Calculated properties

1. palladium ditelluride (PdTe2) (Pnma), V_Pd^{0}, supercell size: 24 atoms, chemical potential limit: Te-rich: HSE06 (remark: doubtful: it includes the strain energy of another functional's geometry) defect formation energy 0.77 eV
2. Hf3TiN4 (C2/m), V_N^{0} (site 4 of 5), 48-atom supercell, elemental reference states: r²SCAN (remark: doubtful) defect formation energy 3.38 eV
3. Ca3AsP2 (P-62m), neutral N interstitial, 36-atom cell, from the pure elements: LDA (remark: doubtful: it includes the strain energy of another functional's geometry) defect formation energy -0.34 eV
4. La2Rh3GaSi4 (P-4m2), V_Rh^{0} (4-fold site), 30-atom supercell, elemental reference states: PET-OMAD-S (machine-learned potential) defect formation energy 1.36 eV
5. Sn3Ge5 (P-4m2), H_i^{0}, supercell size: 32 atoms, chemical potential limit: Sn-rich: HSE06 (remark: doubtful: it includes the strain energy of another functional's geometry) defect formation energy 1.30 eV
6. ScIrCoB2 (I-4m2), V_Ir^{0}, 25-atom supercell, elemental reference states: HSE06 (remark: doubtful: it includes the strain energy of another functional's geometry) defect formation energy 4.11 eV
7. orthorhombic calcium metagermanate perovskite, V_Ge^{0}, Ge-rich: r²SCAN defect formation energy 9.72 eV
8. SnGeSi12 (R3m), neutral Si-on-Sn antisite, 56-atom cell, from the pure elements: HSE06 (remark: doubtful: it includes the strain energy of another functional's geometry) defect formation energy -0.74 eV
9. Ba4Nb2O9 (P63/m), V_O^{0}, O-rich: r²SCAN defect formation energy 5.72 eV
10. Fe2NiGa (F-43m), Ga_Fe^{0} (next to 4 Fe and 4 Ni), 32-atom supercell, elemental reference states: rev-vdW-DF2 (remark: doubtful: it includes the strain energy of another functional's geometry) defect formation energy -0.28 eV
11. Sr3ZnCoO6 (C2/c), V_Zn^{0}, Zn-rich: r2SCAN+U defect formation energy 5.08 eV
12. Ga2AlN2P (Imm2), P_N^{0}, 30-atom supercell, elemental reference states: PBEsol defect formation energy 1.27 eV
13. Ba4CaAl5Sn (P-6m2), V_Al^{0} (3-fold site), 33-atom supercell, elemental reference states: PBEsol defect formation energy 1.09 eV